Calculated properties

NiS [P213, #198] by PBEsol -> unit cell volume (64 atoms) 926.7 Å³
KLaTeS [R-3m, #166] by r²SCAN+rVV10 -> volume of the conventional unit cell (hexagonal axes) 796.3 Å³, number of formula units Z 6
Rh6Pt [C2/m, #12] by HSE06 -> unit-cell volume 192.1 Å³, number of formula units Z 2
Xe [Im-3m, #229] by rVV10 -> unit cell volume 110.4 Å³, number of atoms in the cell 2, volume per atom 55.22 Å³
ZrIrSb [F-43m] by HSE06 -> unit cell volume 250.2 Å³, number of formula units Z 4, volume per atom 20.85 Å³
Nb2IrPt5 [I4/mmm] by r²SCAN -> conventional cell volume 248.5 Å³, number of formula units Z 2, volume per atom 15.53 Å³
HgInGaSe4 [I-4] by HSE06+D3 -> conventional cell volume (Z = 2) 369.7 Å³
Y2SnC [P63/mmc, #194] by HISS -> unit cell volume (8 atoms) 178.3 Å³